Simulation summary

Within r²SCAN, Chevrel-phase BiMo₆Se₈ is found to have a total spin moment per formula unit of 0.00 μB.
CePdP (P6₃/mmc, hexagonal) was studied in HSE06 (remark: other calculations of this phase find no net moment), where its magnetic moment per formula unit equals 1.02 μB.
CoPO₃F (P6₃mc, hexagonal) was studied in r2SCAN+U+rVV10, where its net magnetic moment equals 0.00 μB/formula unit.
Within r2SCAN+rVV10, antiperovskite La₃InO (Pm-3m, cubic) is found to have a net moment per formula unit of 0.00 μB.
MnFe₃Cr₂(PO₄)₆ (P1, triclinic) was studied in r2SCAN+U, where its magnetic moment equals 1.00 μB/formula unit.
Within HISS, Mn2V3GaS8 (R-3m) (remark: not the ground state) is found to have a magnetic moment per formula unit of 16.00 μB.
Within PBEsol, Sc₂MoReC₄ (P-6m2, hexagonal) is found to have a net moment of 0.00 μB/formula unit.
Mo₃N₄ (C2/m, monoclinic) was studied in r²SCAN, where its total spin moment equals 0.00 μB per formula unit.
Within WC, FeCo₂Pt₂ (I4/mmm, tetragonal) (remark: another spin order may be lower) is found to have a magnetic moment per formula unit of 7.13 μB.
Within r2SCAN+rVV10, BaY2Hf4Se12 (P-31m) is found to have a M_tot per f.u. of 0.00 μB.
Within r2SCAN+rVV10, Rb4Mg2S5 (P1) is found to have a total spin moment per formula unit of 0.00 μB.
TiMo₃N (P4/nmm, tetragonal) was studied in r²SCAN, where its total spin moment per formula unit equals 0.00 μB.
Y₂Fe₅Ni₃B₂ (P6mm, hexagonal) was studied in r²SCAN, where its total magnetization equals 0.00 μB per formula unit.
beryllium diiodide (BeI₂) (I4₁/acd, tetragonal) was studied in HSE06+D3, where its magnetic moment equals 0.00 μB/formula unit.
Within r²SCAN, Pd₂GeAs (Pmn2₁, orthorhombic) is found to have a magnetic moment of 0.00 μB/formula unit.
Within r²SCAN, La₂MoO₆ (R-3, rhombohedral) is found to have a M_tot per f.u. of 0.00 μB.
Ga(NO₂)₃ (R-3c, rhombohedral) was studied in r²SCAN, where its total spin moment per formula unit equals 0.00 μB.
Within HSE06, TlHS (I4/m) is found to have a total magnetic moment of 0.00 μB per formula unit.
Within r²SCAN, Na3Ag (Pmmn) is found to have a total spin moment of 0.00 μB/formula unit.
Within PBE, LuZr₃ (Pm-3m, cubic) is found to have a total magnetic moment of 0.00 μB/formula unit.
Mg₂ZrS₄ (Cmmm, orthorhombic) was studied in LDA, where its magnetic moment per formula unit equals 0.00 μB.
TiFeCoPt (P4mm, tetragonal) was studied in r²SCAN (remark: doubtful; another spin order may be lower), where its magnetic moment equals 3.55 μB per formula unit.
Within r²SCAN, Sc₂CoGe₆ (C2/m, monoclinic) is found to have a magnetic moment of 0.00 μB/formula unit.
Within r²SCAN, Y2Be2ZrO7 (C2/c) is found to have a magnetic moment of 0.00 μB per formula unit.
BaLa2Pt2Ga3 (R-3m) was studied in r2SCAN+rVV10, where its M_tot per f.u. equals 0.00 μB.
Within r²SCAN, FePdP₆ (C2/m, monoclinic) is found to have a total spin moment of 0.00 μB/formula unit.
Cs2LiAmCl6 (Fm-3m) was studied in r2SCAN+rVV10, where its net magnetic moment equals 6.0 μB per formula unit.
CoPd₂Al₃ (P4/mmm, tetragonal) was studied in BEEF-vdW, where its total spin moment per formula unit equals 0.46 μB.
Within r²SCAN, Al₃B₈ (Immm, orthorhombic) is found to have a total spin moment per formula unit of 0.00 μB.
KSi2BO6 (P1) was studied in PBEsol, where its net moment per formula unit equals 0.00 μB.
Within r2SCAN+rVV10, phosphorus(V) oxide (P₂O₅) (P321, trigonal) is found to have a magnetic moment of 0.00 μB/formula unit.
Within r²SCAN, CaIr₂GaGe (P4/nmm, tetragonal) is found to have a total magnetization of 0.00 μB per formula unit.